[r2SCAN with HSE06 band edges] Al2Ag2TeS3 (C2), antisite tellurium on the sulfur sublattice (Te_{S}), site 4c at 0.25 0.29 0.7: (+/0) charge transition level above the VBM = 0.51 eV, (+/0) charge transition level below the CBM = 2.09 eV
[r2SCAN with HSE06 band edges] Ga4CdP4S (R3m), cadmium-site vacancy (V_{Cd}) (remark: further charges may be stable): (−/2−) charge transition level above the VBM = 0.80 eV, (−/2−) charge transition level below the CBM = 1.56 eV
[HSE06] GeS2 (I-42d), substitutional arsenic on the germanium site (As_{Ge}): (+/0) charge transition level above the VBM = 1.97 eV, (+/0) charge transition level below the CBM = 1.73 eV, (0/−) charge transition level above the VBM = 2.02 eV, (0/−) charge transition level below the CBM = 1.68 eV
[r2SCAN] corundum (Al2O3), pair made of a hydrogen interstitial defect and substitutional zirconium on the aluminum site (H_{i}–Zr_{Al}): (2+/0) charge transition level above the VBM = 3.36 eV, (0/−) charge transition level above the VBM = 6.26 eV, (−/2−) charge transition level above the VBM = 7.21 eV
[HSE06] MgCaB14 (Imma), substitutional carbon on the boron site (C_{B}), site 8h at 0 0.14 0.38: (+/0) charge transition level above the VBM = 1.74 eV, (+/0) charge transition level below the CBM = 0.03 eV
[DD-RSH-CAM] SrBa3O4 (Cmmm), substitutional lanthanum on the barium site (La_{Ba}), site 4f at 0.25 0.25 0.5 (remark: further charges may be stable): (+/0) charge transition level above the VBM = 4.72 eV, (+/0) charge transition level below the CBM = 0.00 eV
[r2SCAN with HSE06 band edges] Al2Ag2SeS3 (C2), substitutional strontium on the silver site (Sr_{Ag}): (+/0) charge transition level above the VBM = 2.86 eV, (+/0) charge transition level below the CBM = 0.05 eV
[r2SCAN] monoclinic HfO2, pair made of substitutional silicon on the hafnium site and substitutional calcium on the hafnium site (Si_{Hf}–Ca_{Hf}) (remark: some electrons of Ca_Hf–Si_Hf(-3) may be the host's own; some electrons of Ca_Hf–Si_Hf(-4) may be the host's own; Ca_Hf–Si_Hf(-4) may not be converged): (3−/4−) charge transition level above the VBM = 4.88 eV
[r2SCAN+rVV10 with HSE06 band edges] Cd3Te2Se (Cc), substitutional fluorine on the selenium site (F_{Se}): (+/−) charge transition level above the VBM = 1.27 eV, (+/−) charge transition level below the CBM = 0.20 eV
[r2SCAN+rVV10 with HSE06 band edges] molybdenite (MoS2) (P63/mmc), substitutional silicon on the molybdenum site (Si_{Mo}): (0/−) charge transition level above the VBM = 0.43 eV, (0/−) charge transition level below the CBM = 1.04 eV, (−/2−) charge transition level above the VBM = 0.81 eV, (−/2−) charge transition level below the CBM = 0.66 eV
[HSE06] RhSbP (P21/c), substitutional germanium on the phosphorus site (Ge_{P}): (0/−) charge transition level above the VBM = 0.00 eV, (0/−) charge transition level below the CBM = 0.73 eV
[PBE0] bixbyite In2O3 (Ia-3), pair made of substitutional carbon on the oxygen site and substitutional aluminum on the indium site (C_{O}–Al_{In}): (4+/2+) charge transition level above the VBM = 2.65 eV
[HSE06] InYF6 (Fm-3m), substitutional magnesium on the indium site (Mg_{In}) (remark: further charges may be stable): (0/−) charge transition level above the VBM = 1.26 eV, (0/−) charge transition level below the CBM = 7.04 eV
[r2SCAN with HSE06 band edges] ZnBe2S3 (Fdd2), S vacancy, site 16b at 0.02 0.42 0.62: (2+/0) charge transition level above the VBM = 1.59 eV, (2+/0) charge transition level below the CBM = 2.51 eV, (0/−) charge transition level above the VBM = 3.81 eV, (0/−) charge transition level below the CBM = 0.29 eV, (−/2−) charge transition level above the VBM = 3.95 eV, (−/2−) charge transition level below the CBM = 0.15 eV
[r2SCAN with HSE06 band edges] BeGeN2 (Pna21), Ge vacancy (remark: further charges may be stable): (4+/3+) charge transition level above the VBM = 0.32 eV, (4+/3+) charge transition level below the CBM = 4.71 eV, (3+/2+) charge transition level above the VBM = 0.63 eV, (3+/2+) charge transition level below the CBM = 4.40 eV, (2+/+) charge transition level above the VBM = 1.35 eV, (2+/+) charge transition level below the CBM = 3.68 eV
[r2SCAN+rVV10 with HSE06 band edges] Mg2TeSe (Cm), substitutional promethium on the magnesium site (Pm_{Mg}), site 2a at 0.75 0 0.21 (remark: further charges may be stable; 4f levels left out): (+/0) charge transition level above the VBM = 2.36 eV, (+/0) charge transition level below the CBM = 0.65 eV
[HSE06] α-AgMgSb, antisite magnesium on the silver sublattice (Mg_{Ag}), site 4a at 0 0 0.25 (remark: further charges may be stable): (+/0) charge transition level above the VBM = 0.30 eV, (+/0) charge transition level below the CBM = 0.00 eV
[HSE06] BaAl2P4O14 (P-1), hydrogen interstitial defect (H_{i}): (+/−) charge transition level above the VBM = 4.32 eV, (+/−) charge transition level below the CBM = 3.16 eV
[r2SCAN with HSE06 band edges] Sc2S3 (C2/m), interstitial S: (2+/+) charge transition level above the VBM = 0.17 eV, (2+/+) charge transition level below the CBM = 1.75 eV, (+/0) charge transition level above the VBM = 0.28 eV, (+/0) charge transition level below the CBM = 1.63 eV
[DD-RSH-CAM] hexagonal perovskite MgBa3Sb2O9, substitutional nitrogen on the oxygen site (N_{O}), site 6h at 0.52 0.04 0.25: (+/0) charge transition level above the VBM = 1.93 eV, (+/0) charge transition level below the CBM = 4.52 eV, (0/−) charge transition level above the VBM = 3.37 eV, (0/−) charge transition level below the CBM = 3.08 eV
[r2SCAN with HSE06 band edges] Ge5Si11 (P1), germanium-site vacancy (V_{Ge}), site 1a at 0.49 0.43 0.69: (+/0) charge transition level above the VBM = 0.17 eV, (+/0) charge transition level below the CBM = 0.91 eV, (0/−) charge transition level above the VBM = 0.81 eV, (0/−) charge transition level below the CBM = 0.26 eV
[r2SCAN with HSE06 band edges] Ca2VO4Cl (Pbcm), Cl on O's site, site 8e at 0.46 0.23 0.62 (remark: further charges may be stable): (+/0) charge transition level above the VBM = 3.04 eV, (+/0) charge transition level below the CBM = 1.89 eV
[DD-RSH-CAM] SnTe (Pnma), F on Te's site: (+/0) charge transition level above the VBM = 0.35 eV, (+/0) charge transition level below the CBM = 0.00 eV
[r2SCAN with HSE06 band edges] K2NiF4-type HfSr2O4, strontium-site vacancy (V_{Sr}) (remark: further charges may be stable; The perfect crystal gains by a distortion that a defect or a carrier set off in another calculation, so it is probably unstable at 0 K, and these numbers are for the undistorted form): (2+/0) charge transition level above the VBM = 0.27 eV, (2+/0) charge transition level below the CBM = 5.00 eV, (0/−) charge transition level above the VBM = 0.99 eV, (0/−) charge transition level below the CBM = 4.28 eV, (−/2−) charge transition level above the VBM = 1.14 eV, (−/2−) charge transition level below the CBM = 4.12 eV
[r2SCAN with HSE06 band edges] wurtzite-derived Mg2SbN3 (Cmc21), hydrogen interstitial defect (H_{i}): (+/0) charge transition level above the VBM = 2.66 eV, (+/0) charge transition level below the CBM = 0.04 eV
[r2SCAN+rVV10 with HSE06 band edges] Ag2In2Te3S (C2), Te vacancy, site 2a at 0 0.73 0 (remark: further charges may be stable): (2+/0) charge transition level above the VBM = 0.16 eV, (2+/0) charge transition level below the CBM = 0.90 eV, (0/2−) charge transition level above the VBM = 1.01 eV, (0/2−) charge transition level below the CBM = 0.06 eV
[HSE06] CaZnC2O6 (R-3), native zinc interstitial (Zn_{i}) (remark: further charges may be stable): (2+/+) charge transition level above the VBM = 3.29 eV, (2+/+) charge transition level below the CBM = 2.89 eV, (+/0) charge transition level above the VBM = 4.25 eV, (+/0) charge transition level below the CBM = 1.93 eV
[HSE06] AgAl3As2Te2 (P-4m2), Te on As's site (remark: further charges may be stable): (+/−) charge transition level above the VBM = 1.41 eV, (+/−) charge transition level below the CBM = 0.12 eV
[HSE06] Nb4SnBa6O18 (R-3m), tin-site vacancy (V_{Sn}) (remark: further charges may be stable): (2+/+) charge transition level above the VBM = 0.71 eV, (2+/+) charge transition level below the CBM = 4.05 eV, (+/4−) charge transition level above the VBM = 1.29 eV, (+/4−) charge transition level below the CBM = 3.48 eV
[r2SCAN+rVV10 with HSE06 band edges] BaTeS3 (Pnma), substitutional cobalt on the tellurium site (Co_{Te}): (0/−) charge transition level above the VBM = 1.18 eV, (0/−) charge transition level below the CBM = 1.50 eV, (−/2−) charge transition level above the VBM = 1.71 eV, (−/2−) charge transition level below the CBM = 0.97 eV
[r2SCAN+rVV10 with HSE06 band edges] HgAg2I4 (P-42m), mercury-site vacancy (V_{Hg}) (remark: further charges may be stable): (−/2−) charge transition level above the VBM = 1.31 eV, (−/2−) charge transition level below the CBM = 0.72 eV
[DD-RSH-CAM] Al2Sr3As4 (C2/c), substitutional lithium on the strontium site (Li_{Sr}), site 4e at 0 0.1 0.25: (+/−) charge transition level above the VBM = 0.24 eV, (+/−) charge transition level below the CBM = 1.67 eV